1. Cs9AuO in Cmmm, wavelength: 633, thickness: 10: r2SCAN meta-GGA minimum plasma energy over polarizations 1.58 eV, Ep,mid/Ep,max of the three principal plasma energies 0.89, transparency bandwidth above the lowest plasmon energy 0.04 eV, spectral reflectance at 633 nm 31 %, plasmonic figure of merit −ε′/ε″ at 633 nm 0.49, lightness index L* 44
2. Lu5Zr2TiN8 in R-3m: r2SCAN meta-GGA minimum plasma energy over polarizations 2.36 eV, Ep,mid/Ep,max of the three principal plasma energies 1, solar absorptance of a flat surface 50 %, visible light transmittance of a film 200 nm thick 2 %, plasmonic figure of merit −ε′/ε″ at 555 nm 0.00, spectral reflectance at 555 nm 16 %
3. SrTi3N4 in R-3m: r2SCAN meta-GGA minimum plasma energy over polarizations 3.79 eV, Ep,mid/Ep,max of the three principal plasma energies 1, solar absorptance of a flat surface 49 %, visible light transmittance of a film 200 nm thick 2 %, plasmonic figure of merit −ε′/ε″ at 555 nm 0.00, spectral reflectance at 555 nm 17 %
4. MgTa3O8 in Immm: r2SCAN meta-GGA minimum plasma energy over polarizations 0.99 eV, Ep,mid/Ep,max of the three principal plasma energies 0.86, solar absorptance of a flat surface 82 %, visible light transmittance of a film 10 nm thick 95 %, plasmonic figure of merit −ε′/ε″ at 633 nm 0.00, spectral reflectance at 633 nm 9 %
5. LiMg2SbP in Cm: r2SCAN meta-GGA minimum plasma energy over polarizations 0.13 eV, Ep,mid/Ep,max of the three principal plasma energies 0.47, solar absorptance of a flat surface 63 %, plasmonic figure of merit −ε′/ε″ at 1064 nm 1.08, spectral reflectance at 1064 nm 39 %, ΔR between polarizations at 1064 nm 82 points
6. LiTe3 in Im-3m, wavelength: 633, thickness: 10: r2SCAN+rVV10 minimum plasma energy over polarizations 7.08 eV, Ep,mid/Ep,max of the three principal plasma energies 1, transparency bandwidth above the lowest plasmon energy 0.00 eV, spectral reflectance at 633 nm 82 %, plasmonic figure of merit −ε′/ε″ at 633 nm 2.28, lightness index L* 92
7. CaSc2Se3 in P-3m1: r2SCAN meta-GGA minimum plasma energy over polarizations 1.11 eV, Ep,mid/Ep,max of the three principal plasma energies 1, solar absorptance of a flat surface 52 %, visible light transmittance of a film 10 nm thick 85 %, plasmonic figure of merit −ε′/ε″ at 633 nm 1.01, spectral reflectance at 633 nm 44 %